At the r2SCAN+rVV10 with HSE06 band edges level, KBr(001) covered by RuAl(110) shows an n-type Schottky barrier of 2.02 eV. At the r2SCAN+rVV10 with HSE06 band edges level, P6/mmm YCu5(0001) on Pnma MgB4(100) (remark: this method failed a lab check: a barrier's change between two metals on one substrate) shows an n-type Schottky barrier of 0.97 eV and a p-type Schottky barrier of -0.30 eV. At the r2SCAN with HSE06 band edges level, Er3Si5 deposited on Si(111), with segregated B (remark: this method failed its lab check; 4f levels left out) shows an n-type Schottky barrier of 0.15 eV and a p-type Schottky barrier of 0.97 eV. According to r2SCAN+rVV10 with HSE06 band edges, the hexagonal Co(10-10)/BiOBr(001) interface (remark: this method failed a lab check: a barrier's change between two metals on one substrate) has an n-type Schottky barrier of -0.541 eV and a p-type Schottky barrier of 3.34 eV. According to r2SCAN+rVV10 with HSE06 band edges, a NiTe2 contact to single-layer WSe2 (remark: this method failed a lab check: a barrier's change between two contacts, against spectra) has an n-type Schottky barrier of 1.064 eV and a p-type Schottky barrier of 0.685 eV. At the r2SCAN+rVV10 with HSE06 band edges level, the PdCu3(100)/TaON(100) interface (remark: this method failed a lab check: a barrier's change between two metals on one substrate) shows an n-type Schottky barrier of 0.35 eV and a p-type Schottky barrier of 2.73 eV. At the r2SCAN+rVV10 with HSE06 band edges level, the Al(111)/PbO(100) interface (remark: this method failed a lab check: a barrier's change between two metals on one substrate) shows an n-type Schottky barrier of 0.934 eV and a p-type Schottky barrier of 1.97 eV. At the r2SCAN+rVV10 with HSE06 band edges level, a Hf(10-10) contact to single-layer WSe2 (remark: this method failed a lab check: a barrier's change between two contacts, against spectra) shows an n-type Schottky barrier of 0.706 eV and a p-type Schottky barrier of 1.043 eV. According to r2SCAN+rVV10 with HSE06 band edges, Ta2O5(100) covered by Cu(111) has an n-type Schottky barrier of 0.59 eV. At the r2SCAN+rVV10 with HSE06 band edges level, the LaH2(111)/TlInS2(0001) interface (remark: this method failed a lab check: a barrier's change between two metals on one substrate) shows an n-type Schottky barrier of -0.36 eV and a p-type Schottky barrier of 1.15 eV. At the r2SCAN+rVV10 with HSE06 band edges level, the InBi(001)/ZnSe(100) interface (remark: this method failed a lab check: a barrier's change between two metals on one substrate) shows an n-type Schottky barrier of 1.62 eV and a p-type Schottky barrier of 0.72 eV. According to r2SCAN with hybrid band edges, the interface between a-Y0.7Si0.3O1.65 and Ga2AsSb (remark: a learned potential made the glass; this method failed its lab check) has a conduction-band offset ΔEc (insulator minus the semiconductor) of 2.534 eV and a valence-band offset ΔEv (barrier for holes from the semiconductor into the insulator) of 3.611 eV. According to r²SCAN, Ga in place of Si at the interface of Ag(111) on Si(111) (1.95×10¹⁴ per cm²) (remark: another sort of site lies lower; an idealized interface; this method failed its lab check) has an electron Schottky barrier height of 0.59 eV and a hole Schottky barrier height of 0.19 eV. At the r2SCAN+rVV10 with HSE06 band edges level, the Ag(111)/CuAlS2(110) interface (remark: this method failed a lab check: a barrier's change between two metals on one substrate) shows an n-type Schottky barrier of 1.74 eV and a p-type Schottky barrier of 1.40 eV. At the r2SCAN+rVV10 with HSE06 band edges level, the ThRh3(110)/TiS3(001) interface (remark: this method failed a lab check: a barrier's change between two metals on one substrate) shows an n-type Schottky barrier of 0.21 eV and a p-type Schottky barrier of 0.87 eV. According to r2SCAN with HSE06 band edges, PtBi deposited on Si(111) (remark: this method failed its lab check) has an n-type Schottky barrier of 0.61 eV and a p-type Schottky barrier of 0.50 eV. According to r2SCAN with HSE06 band edges, Eu deposited on β-Ga2O3(001) (remark: this method failed its lab check) has an n-type Schottky barrier of 0.00 eV and a p-type Schottky barrier of 4.19 eV. According to r²SCAN, Bi in place of Si at the interface of WSi2(110) on Si(001) (1.12×10¹⁴ per cm²) (remark: an idealized interface; this method failed its lab check) has an electron Schottky barrier height of 0.47 eV and a hole Schottky barrier height of 0.31 eV. According to r2SCAN+rVV10 with HSE06 band edges, monolayer h-BN on Ti(10-10) has an n-type Schottky barrier of 1.778 eV and a p-type Schottky barrier of 3.843 eV. According to r2SCAN+rVV10 with HSE06 band edges, the HfB2(10-11)/BaSrTi2O6(100) [perovskite (110)] interface (remark: this method failed a lab check: a barrier's change between two metals on one substrate) has an n-type Schottky barrier of 0.06 eV and a p-type Schottky barrier of 3.24 eV. At the r2SCAN+rVV10 with HSE06 band edges level, the PrHg(110)/trigonal GeO2(10-10) interface (remark: this method failed a lab check: a barrier's change between two metals on one substrate; 4f levels left out) shows an n-type Schottky barrier of 0.83 eV and a p-type Schottky barrier of 4.61 eV. At the r2SCAN+rVV10 with HSE06 band edges level, Cmcm ZrSi2(010) on P42/nmc ZrO2(001) (remark: this method failed a lab check: a barrier's change between two metals on one substrate) shows an n-type Schottky barrier of 0.52 eV and a p-type Schottky barrier of 5.17 eV. At the r2SCAN with HSE06 band edges level, ErSi on In2AsP(110) (remark: this method failed a lab check: a barrier's change between two contacts on one III–V crystal; this method failed a lab check: a barrier's change between two nitrides or other such compounds on Si or Ge; 4f levels left out) shows an n-type Schottky barrier of -0.46 eV and a p-type Schottky barrier of 1.21 eV. At the r2SCAN+rVV10 with HSE06 band edges level, LaScO3(100) covered by Nb(110) shows an n-type Schottky barrier of 1.33 eV. According to r2SCAN+rVV10 with HSE06 band edges, the Pt(100)/Sm2O2S(0001) interface, fit 2 (remark: this method failed a lab check: a barrier's change between two metals on one substrate; 4f levels left out) has an n-type Schottky barrier of 1.91 eV and a p-type Schottky barrier of 2.03 eV. According to r2SCAN with HSE06 band edges, LaZn on ZnO(000-1) (remark: this method failed its lab check) has an n-type Schottky barrier of 0.07 eV and a p-type Schottky barrier of 2.43 eV. According to r2SCAN with HSE06 band edges, Ti5Ge3 deposited on AlGaSb2(001) (remark: this method failed a lab check: a barrier's change between two contacts on one III–V crystal; this method failed a lab check: a barrier's change between two nitrides or other such compounds on Si or Ge) has an n-type Schottky barrier of 0.44 eV and a p-type Schottky barrier of 0.41 eV. According to r2SCAN+rVV10 with HSE06 band edges, the Ag3Sn(100)/Na2S(111) interface (remark: this method failed a lab check: a barrier's change between two metals on one substrate) has an n-type Schottky barrier of 1.86 eV and a p-type Schottky barrier of 1.73 eV. According to r2SCAN+rVV10 with HSE06 band edges, the Pt(111)/MgB9N(0001) interface (remark: this method failed a lab check: a barrier's change between two metals on one substrate) has an n-type Schottky barrier of 1.26 eV and a p-type Schottky barrier of 1.09 eV. According to r2SCAN+rVV10 with HSE06 band edges, the TiRu(110)/InP(110) interface (remark: this method failed a lab check: a barrier's change between two metals on one substrate) has an n-type Schottky barrier of -0.03 eV and a p-type Schottky barrier of 1.41 eV. According to r2SCAN+rVV10 with HSE06 band edges, the WN(0001)/Ba2TiO4(10-1) interface (remark: this method failed a lab check: a barrier's change between two metals on one substrate) has an n-type Schottky barrier of 1.50 eV and a p-type Schottky barrier of 4.26 eV. According to r2SCAN+rVV10 with HSE06 band edges, a NbN(100) contact to single-layer HfS2 (remark: this method failed a lab check: a barrier's change between two contacts, against spectra) has an n-type Schottky barrier of 0.251 eV and a p-type Schottky barrier of 1.80 eV.